We ran DFT (PBEsol) on orthorhombic In2AlP3 (Cmc21) and found that its volume of the conventional unit cell is 566.2 Å³ and its number of atoms in the cell is 24.
When MgC2 (C2/m) is calculated with vdW-DF3-opt1, the unit cell volume is 142.8 Å³ and the number of formula units Z is 4.
When SnTi2Se6 (C2/m) is calculated with rev-vdW-DF2, the volume of the unit cell (18 atoms) is 430.8 Å³.
When trigonal Sn5Pb7Si4 (P3m1) is calculated with DFT (PBEsol), the unit cell volume is 528.8 Å³, the number of atoms in the cell is 16 and the volume per atom is 33.05 Å³.
We ran r2SCAN meta-GGA on tetragonal BaCdGeS4 (I-4) and found that its conventional cell volume (Z = 2) is 375.9 Å³ and its volume per atom is 26.85 Å³.
When LiBeSb (P63mc) is calculated with r2SCAN meta-GGA, the cell volume V (Z = 2) is 101.8 Å³.
When Y4BiTe3 (I4/mmm) is calculated with r2SCAN+rVV10, the volume of the conventional unit cell is 471.4 Å³ and the number of formula units Z is 2.
When BaPdZn3 (Pm-3m) is calculated with MACE-MPA-0 (machine-learned potential), the volume of the unit cell (Z = 1) is 123.1 Å³.
We ran r2SCAN+rVV10 on tetragonal BeSiSb2 (I-42d) and found that its unit-cell volume (16 atoms) is 389.1 Å³ and its volume per atom is 24.32 Å³.
We ran rVV10 on triclinic C6H4ClNO2 (P1) and found that its volume of the unit cell (14 atoms) is 152.3 Å³.
When rhombohedral Sc2LaAlO6 (R3) is calculated with MACE-MPA-0 (machine-learned potential), the cell volume (hexagonal axes) is 367.3 Å³ and the number of formula units Z is 3.
When Mg2Pt4Al3Ga (Pmm2) is calculated with r2SCAN meta-GGA, the unit cell volume is 166.1 Å³ and the number of formula units Z is 1.